Within r²SCAN, Li2PtF6 in P42/mnm is found to have a V_zz(Li) of 0.028 ×10²¹ V/m², an EFG asymmetry parameter η at the Li site of 0.76, a Li quadrupolar coupling magnitude of 0.027 MHz and a highest Li NQR frequency of 0.015 MHz.

Within HSE06+D3, beta-GaSe is found to have an E_form of -0.7 eV/atom. When GaSe (phase not stated) is measured, the formation enthalpy is -161.2 kJ/mol.

BaCuO2 in Cmcm was studied in HSE06, where its highest Cu on-site moment magnitude within atom-centered spheres equals 0.64 μ_B and its highest O on-site moment magnitude within atom-centered spheres equals 0.19 μ_B.

Within r²SCAN, La3Cu3Au in Imm2 is found to have a N_5d(E_F) of La in states/(eV·La atom) of 1.13, a N_4f(E_F) of La in states/(eV·La atom) of 0.11, a N_3d(E_F) of Cu in states/(eV·Cu atom) of 0.066 and a N_5d(E_F) of Au in states/(eV·Au atom) of 0.059.

a (010)-oriented KF·2H2O surface in Pmc21 (top layer FH2, then H) was studied in r²SCAN+rVV10, where its γ_surf equals 0.4 J/m2.

Within HSE06 + SOC, p-type carriers in Cu2ZnSiTe3S in Cm is found to have a maximum PF/τ at 300 K with a Seebeck coefficient of at least 100 μV/K in magnitude of 4.1 ×10¹⁰ W/(m K² s) and a maximum PF/τ at 600 K with a Seebeck coefficient of at least 100 μV/K in magnitude of 37 ×10¹⁰ W/(m K² s).

Ti3Nb in Pmmn was studied in r²SCAN, where its magnetization M equals 0.0 Bohr magnetons per atom.

A missing Te atom in ordered AgIn0.5Al0.5Te2 in I-4 was studied in the study of a defect in DD-RSH-CAM (with r²SCAN+rVV10's lattice and size correction), where its DD-RSH-CAM acceptor transition level of the defect relative to the valence band maximum equals 1.26 eV, its DD-RSH-CAM energy separation between the deepest anion vacancy level and the nearer band edge equals 0.65 eV and its E_C − E_D (DD-RSH-CAM) equals 1.41 eV.

Within PBEsol+D3, B2 PbS (at a pressure of 3 GPa) is found to have a density of electronic states g(E) within roughly 0.2 eV on either side of the Fermi level of 0.395 states/eV per atom and an average Fermi velocity of 5.827 10⁵ m/s.

Within r²SCAN, Sr3Pt4Zn7 in C2/m is found to have a mean net atomic charge of Sr from Bader analysis of 1.38 e, a mean net atomic charge of Pt from Bader analysis of -1.34 e and a mean net atomic charge of Zn from Bader analysis of 0.17 e.

Within r²SCAN+D4, CdBe2S2Se in Imm2 is found to have a theoretical smallest valence-to-conduction band gap at the same k-point of 2.126 eV.

Nb2MoCo in P4/mmm was studied in r²SCAN, where its real part of the dielectric constant at a wavelength of 633 nm equals 2.7 and its ε″(633 nm) equals 42.

CuSn2As3 in Cc (at T = 600 K) was studied in r²SCAN+rVV10 (remark: metallic, and in good metals electrons carry most of the heat; the lattice part leaves out scattering by electrons, so may be too high), where its a-axis lattice thermal conductivity of a single 100 nm grain equals 3.0 W/m-K, its lattice contribution to the thermal conductivity along b within one grain of size 100 nm equals 2.9 W/m-K and its κ_L along c in a single 100 nm grain equals 3.0 W/m-K.

Within r²SCAN, V2Cr3Si in Cmcm is found to have a calculated density of 6.25 g/cc, a decomposition energy (negative if stable) of 69 meV atom⁻¹, an atomisation energy per atom of 4.30 eV/atom and a DOS at E_F of 0.55 per eV per atom.

Within HSE06, the neutral Cd self-interstitial in Cd5HgSSe5 in R3 (calculated in a cell of 24 atoms) is found to have a theoretical widest gap in the density of states around E_F of 1.196 eV and a theoretical E_gap (HOMO-LUMO) of 1.196 eV.

Within r²SCAN+U+rVV10, Li2MoBr6 in R-3 is found to have a valence band edge splitting ΔE_v between spin channels of 0.24 eV and an onset of opposite-spin states above the bottom of the conduction band of 1.69 eV.

Within LDA, GaSBr in Pmn21 is found to have a volume per atom of 24 Å³ per atom.

Na2PuGeTe4 in P2/m was studied in r²SCAN+rVV10, where its conduction-band density-of-states effective mass equals 7.9 m_0, its effective conduction band density of states (300 K) equals 5.6e+20 cm⁻³, its ΔE to next CB (same spin) equals 0.00 eV, its m_h* equals 0.59 m_0, its m_h* (DOS) equals 0.68 m_0 and its effective density of states in the valence band at 300 K equals 1.4e+19 cm⁻³.

Within r²SCAN, Mg2Pd3Zn4 in C2/m is found to have a G of 39.2 GPa, a Young modulus of 105 GPa, a Poisson coefficient of 0.34, a calculated density of 7.85 g/cc, a bulk modulus of elasticity of 111 GPa and an elastic anisotropy (universal index) of 2.9.

A random solid solution of (V0.375Ga0.625)2O3 in C2/c was studied in r²SCAN+U, where its volume per atom equals 10 Å³ per atom.

Within r²SCAN, MgAg12Al3 in P4/mmm is found to have a volume-normalized absorption cross section of a small nanosphere in water (400–700 nm) of 26 μm²/μm³ and a volume-normalized absorption cross section of a small nanosphere in water (700–1350 nm) of 1.4 μm²/μm³.

Rb3P6N11 in P4132 was studied in r²SCAN, where its mean linear expansion coefficient α at 1000 K equals 8.1 ppm/K and its mean linear expansion coefficient α at 1300 K equals 8.2 ppm/K.

HfCoCuGa in F-43m was studied in r²SCAN + SOC, where its orbital magnetic moment of cobalt with spins along [1 −1 1] equals 0.065 μ_B and its orbital magnetic moment of cobalt with spins along [110] equals 0.073 μ_B.

InSiS3 in R-3 (bands: hse06, direction: fastest, kelvin: 300, field: 100, length: 50) was studied in ensemble Monte Carlo (on r²SCAN's valleys corrected by HSE06), where its electron ⟨v⟩ over the first 50 nm travelled at F = 100 kV/cm equals 1.538 10⁷ cm/s and its μ_e along the field (Monte Carlo) equals 270 cm²/(V s).

Within r²SCAN, Sc2Zn5Al in Amm2 is found to have a (ρλ)_max (worst transport axis) of 18.8 ×10⁻¹⁶ Ω m².

Y2PdAl in Fm-3m was studied in r²SCAN, where its N_4d(E_F) of Y in states/(eV·Y atom) equals 0.65, its N_4d(E_F) of Pd in states/(eV·Pd atom) equals 0.45 and its N_3p(E_F) of Al in states/(eV·Al atom) equals 0.93.

Electrons as charge carriers in KAgF4 in I4/mcm was studied in r²SCAN + SOC (remark: The electrons are so heavy that they may hop rather than move in bands, which the calculation assumes), where its maximum power factor divided by relaxation time at 300 K equals 10 ×10¹⁰ W/(m K² s), its maximum power factor divided by relaxation time at 600 K equals 8.8 ×10¹⁰ W/(m K² s) and its maximum power factor divided by relaxation time at 900 K equals 6.7 ×10¹⁰ W/(m K² s).

Within r²SCAN+rVV10, KAlSiS4 in I-4 is found to have an occupation n_3p per K atom of 6.0, an occupied K 3p band centre relative to the VBM of -11.69 eV, an occupation n_3p per Al atom of 1.6, an occupation n_3p per Si atom of 2.2, an occupation n_3p per S atom of 4.8 and an occupied S 3p band centre relative to the VBM of -1.58 eV.

Within r²SCAN, Y2MnCoSi2 in P-4m2 is found to have an average interband ε₂ between 800 and 2500 nm of 25.

RbCuUS3 in Cmcm was studied in r²SCAN, where its mean atoms-in-molecules (AIM) basin volume for Rb equals 27.9 Å3, its mean atoms-in-molecules (AIM) basin volume for Cu equals 13.6 Å3, its mean atoms-in-molecules (AIM) basin volume for U equals 19.4 Å3 and its mean atoms-in-molecules (AIM) basin volume for S equals 30.3 Å3.

Within r²SCAN, a (10-12)-oriented YbAl2Ge2 surface in P-3m1 (top layer Ge, then Al) is found to have a γ_surf of 1.0 J/m2.

Within r²SCAN, MnNi4Ir in Cmmm is found to have a N_3d(E_F) of Mn in states/(eV·Mn atom) of 0.34, a N_3d(E_F) of Ni in states/(eV·Ni atom) of 0.80 and a N_5d(E_F) of Ir in states/(eV·Ir atom) of 0.74.